First-principles data

Q: What does r2SCAN+rVV10 give for CrSe2 (space group P63/mmc) (at 600 K)?
A: The intragrain lattice thermal conductivity along a for a grain size of 100 nm is 12 W/(m·K), the b-axis κph within one 100 nm crystallite is 12 W/(m·K) and the lattice thermal conductivity along the c axis within a single 100 nm grain is 0.79 W/(m·K).